Calculated properties

## MgZnSe2 [P63mc], (10-10) surface, 7.1 Å film
HSE results
surface ionization energy: 6.49 eV

## H2ZnO2 [P-3m1], two-dimensional (2D) nanosheet, 1 layer
revPBE+D3(BJ) results
surface ionization energy: 3.56 eV